Na3Ba2NpS6 (C2/m); r2SCAN+rVV10; volume per atom 26 Å3/atom
Ag3Bi3InSe8 (R-3m); r2SCAN+rVV10; mean ε2 over 800–2500 nm (interband only, no Drude term) 4.0
LaRh2IrAl4 (R-3m); r²SCAN; L* (CIELAB colour) 74; CIELAB a* (+ red, − green) -4; b* value -1; colour coordinate C* (CIELAB) 4
C12H14N2NiO8 (P-1); r2SCAN+rVV10; computed minimum direct band gap 1.95 eV
Rb2Sr2NpS6 (C2/m); r2SCAN+rVV10; magnitude of CQ(Sr) 25.6 MHz; Sr NQR frequency ν_NQR (highest line) 4.26 MHz
V4Ru4Pt5 (I4/m); r²SCAN; magnetic moment per atom 0.2 μB/atom
alpha-quartz GeO2; r²SCAN; shear modulus μ 27 GPa; Young's modulus 67 GPa [lab value: GeO2 (amorphous): Young's modulus 43.1 GPa; GeO2 (amorphous, vitreous): shear modulus 18.1 GPa (298 K)]
Cd on AlAs(001); r2SCAN with HSE06 band edges (remark: this method failed a lab check: a barrier's change between two contacts on one III–V crystal; this method failed a lab check: a barrier's change between two nitrides or other such compounds on Si or Ge); electron Schottky barrier 1.38 eV; hole Schottky barrier 0.61 eV
monoclinic Ga2O3, complex formed by a Be dopant on a Ga site and a Cl dopant on an O site; r²SCAN; trap level Et − Ev (2+/1+) -0.88 eV; trap level Et − Ev (1+/0) -0.07 eV
(100) Cs2AuH5 surface (I4mm), film thickness 9.3 Å; GGA-PBEsol; E_surf 0.2 J/m2
(010) Mg5In2 surface (Ibam), terminated by Mg over Mg and In and, on the other side, terminated by Mg over In; r²SCAN; surface energy γ̄ (mean of top and bottom surfaces) 0.72 J/m2; directionally averaged mean tensile surface stress f 0.6 N/m
MgCd2HgS4 (I-42m), +1% biaxial strain in the (001) plane, other dimensions held; r²SCAN; energy relative to the unstrained structure 1.916 meV/atom; mean in-plane stress (negative in compression) 1.205 GPa